VRuO3 (P-1) by r2SCAN → calculated energy band gap 0.00 eV
NbMo2Fe9 (R-3m) by r2SCAN → smallest iron–iron separation d_min 2.38 Å, shortest Mo–Fe distance 2.75 Å, shortest Nb–Fe distance 2.77 Å
ordered ZrIn0.75Al0.25 (P4/mmm) by r2SCAN → plasma frequency ω_p 4.45 eV, root-mean-square Fermi velocity 5.29 ×10⁵ m/s, ρ_0λ product 14.1 ×10⁻¹⁶ Ω m², smallest intraband plasma frequency 2.61 eV, max. plasma freq. 5.13 eV, resistivity scaling figure of merit ρλ for the best axis 10.6 ×10⁻¹⁶ Ω m²
CsTl2AcBr6 (R3) by r²SCAN+rVV10 shifted to the HSE06 gap → long-wavelength index of refraction 1.85, optical dielectric constant 3.42, RI at 589 nm 1.90, birefringence in the long-wavelength limit 0.023, birefringence Δn at 589 nm 0.027, ν_d 22
Ca3Te2Se (P-3m1) by r²SCAN+rVV10 → formation energy from the elements -2.04 eV atom⁻¹
Sc6WO12 (R-3), interstitial Sc by r²SCAN with HSE06 band edges (remark: further charges may be stable) → number of unpaired spins in charge state +3 0.00, number of unpaired spins in charge state +2 1, number of unpaired spins in charge state +1 0.00
Ho2AlSi2 (Immm) by r2SCAN → root mean square electron velocity on the Fermi surface 0.53 ×10⁶ m/s, logarithmic average phonon frequency ω_log 21 meV, λ-weighted rms phonon frequency √⟨ω²⟩ 27 meV, EPC constant λ × second moment of the phonon energy ⟨ω²⟩ 270 meV², phonon energy at which the cumulative electron-phonon coupling λ(ω) reaches half its total 23 meV, high-energy cut-off of the phonon spectrum 50 meV
Pm-3m Ti3AlN(100) on Pm-3m TbHg(100) by r²SCAN+rVV10 → work of separation 2.55 J m⁻², minimum atom–atom distance between film and substrate 2.38 Å, contact potential 0.398 eV
CuOsO4 (I41md) by r2SCAN (remark: with most of the surface rearranged) → equilibrium crystal shape (ECS) elongation 1, flatness of the equilibrium crystal shape 1.07, weighted surface energy of the Wulff shape 0.83 J m⁻², E_f of a 5 nm nanoparticle -0.881 eV atom⁻¹, sphericity of the Wulff shape 0.96
YBiS3 (P21/m) by r²SCAN+rVV10 → maximum phonon frequency 319 cm-1, highest long-wavelength LO phonon frequency ω_LO 319 cm-1, phonon band center 176 cm-1, equivalent Debye temperature for the first phonon frequency moment 337 K, largest phonon band gap 12 cm-1, zero-point energy 32.6 meV atom⁻¹
Ca5Cu6O12 (P2/c), (001) surface, ending in half a plane of Cu over O and Ca by r2SCAN → local moment on the copper atoms nearest the surface 0.16 μB
Zr3PtNiAgAl3 (P-6) by LDA (VWN) → density of electronic states g(E) within roughly 0.2 eV on either side of the Fermi level 0.635 states/eV per atom